Simulation summary

BaIn2Sb2 (P63/mmc); r²SCAN+rVV10; In–In nearest-neighbor distance: 2.79 Å; shortest In–Sb bond length: 2.90 Å; shortest Ba–Sb bond length: 3.48 Å
copper nickel sulfide (CuNi₄S₈) (F4̄3m); r2SCAN meta-GGA; shortest Cu–S bond length: 2.24 Å; shortest Ni–S bond length: 2.24 Å
palladium zinc arsenide (Pd₈Zn₃As₂) (Cmmm); r2SCAN meta-GGA; shortest Pd–As bond length: 2.50 Å; shortest Pd–Zn bond length: 2.53 Å
MnGa₂Br₄Cl₄ (C2/m); r²SCAN+U+rVV10; shortest Ga–Cl bond length: 2.14 Å; shortest Ga–Br bond length: 2.36 Å; shortest Mn–Cl bond length: 2.58 Å